According to r2SCAN, monoclinic BaCa₄Ge₂N₆ [C2/m] has a conventional cell volume (52 atoms) of 828.9 Å³ and a volume per atom of 15.94 Å³.
According to r2SCAN, NaZnNb3O9 [P3c1] has a conventional cell volume of 339.4 Å³, a number of formula units Z of 2 and a volume per atom of 12.12 Å³.
At the SevenNet-0 (machine-learned potential) level, cubic TiNbV₄ [F4̄3m] shows a conventional cell volume of 360.4 Å³ and a number of formula units Z of 4.
According to r2SCAN+U, monoclinic Na₂NiSn₂O₆ [C2/m] has a conventional cell volume of 276.1 Å³ and a number of formula units Z of 2.
At the PBE level, monoclinic TaW₅N₆ [Cm] shows a conventional cell volume (24 atoms) of 250.4 Å³.
At the r2SCAN+rVV10 level, rhombohedral Al₂B₂N₃Sb [R3m] shows a conventional cell volume (hexagonal axes) of 272.3 Å³ and a number of formula units Z of 3.
At the PBEsol level, gallium-I shows a conventional cell volume (8 atoms) of 155.2 Å³.
At the PBE level, cubic tin(II) sulfide [Pm3̄m] shows a conventional cell volume (Z = 1) of 44.66 Å³.
According to SevenNet-0 (machine-learned potential), Mo2N [P63/mmc] has a conventional cell volume of 73.85 Å³ and a number of formula units Z of 2.
At the r2SCAN+U level, tetragonal Mn₂FeF₆ [P4₂/mnm] shows a conventional cell volume of 231.8 Å³ and a number of atoms in the cell of 18.
At the r2SCAN level, cubic Mg₂AgGe [Fm3̄m] shows a conventional cell volume (16 atoms) of 294.9 Å³ and a volume per atom of 18.43 Å³.
At the r2SCAN+U+rVV10 level, monoclinic VBrF [C2/m] shows a conventional cell volume (12 atoms) of 232.6 Å³.
At the r2SCAN level, orthorhombic Y₂Sb [Pnma] shows a conventional cell volume of 343.2 Å³ and a number of formula units Z of 4.
At the r2SCAN+U level, monoclinic K₄YNp₃O₁₂ [C2/m] shows a conventional cell volume of 622.8 Å³ and a number of atoms in the cell of 40.
According to rVV10, trigonal WMoSTe₃ [P3m1] has a conventional cell volume of 146.7 Å³ and a number of atoms in the cell of 6.
According to LDA, CsKNaAlH6 [F-43m] has a conventional cell volume (40 atoms) of 524.0 Å³ and a volume per atom of 13.10 Å³.
According to PET-MAD-S 1.6 (machine-learned potential), rhombohedral KRhTe₂ [R3̄m] has a conventional cell volume (hexagonal axes, Z = 3) of 335.5 Å³.
At the r2SCAN+rVV10 level, tetragonal Ba₂OTe [P4/nmm] shows a conventional cell volume of 287.5 Å³ and a number of atoms in the cell of 8.
At the r2SCAN level, BaSc15C10 [Im-3m] shows a conventional cell volume of 863.7 Å³ and a number of atoms in the cell of 52.
According to CHGNet 0.3.0+D3(BJ) (machine-learned potential), trigonal SnSSe [P3m1] has a conventional cell volume of 351.1 Å³ and a number of atoms in the cell of 15.
At the r2SCAN+rVV10 level, rhombohedral Mg₃MoO₆ [R3] shows a conventional cell volume (hexagonal axes, Z = 3) of 311.4 Å³.
According to r2SCAN, cubic LiIrIn₂ [Fm3̄m] has a conventional cell volume of 272.0 Å³, a number of atoms in the cell of 16 and a volume per atom of 17.00 Å³.
At the r2SCAN level, monoclinic BaSbAs [P2₁/m] shows a conventional cell volume (6 atoms) of 198.0 Å³ and a volume per atom of 33.00 Å³.
At the PET-OMat-S (machine-learned potential) level, ScPtCu [Cmcm] shows a conventional cell volume of 200.1 Å³, a number of formula units Z of 4 and a volume per atom of 16.67 Å³.
At the HSE06 level, monoclinic Sc(CN₂)F [C2/c] shows a conventional cell volume of 279.0 Å³ and a number of atoms in the cell of 20.
At the PET-OMat-S (machine-learned potential) level, CaK2Se2 [P-3m1] shows a conventional cell volume (Z = 1) of 162.7 Å³.
According to r2SCAN, orthorhombic ZrVCu [Imma] has a conventional cell volume (12 atoms) of 190.1 Å³.
At the r2SCAN level, Rh2Si [Pnma] shows a conventional cell volume (12 atoms) of 158.0 Å³.
According to PET-MAD-S 1.6 (machine-learned potential), tetragonal VPt₂ [I4/mmm] has a conventional cell volume (6 atoms) of 88.20 Å³.
At the PBE level, Pd2AuAgCu2Sn2 [Pm] shows a conventional cell volume of 135.6 Å³, a number of atoms in the cell of 8 and a volume per atom of 16.95 Å³.
According to LDA, GeSb2S2Te2 [R3m] has a conventional cell volume (hexagonal axes, 21 atoms) of 532.3 Å³ and a volume per atom of 25.35 Å³.
At the LDA level, hcp Cd [P63/mmc] shows a conventional cell volume (2 atoms) of 39.53 Å³.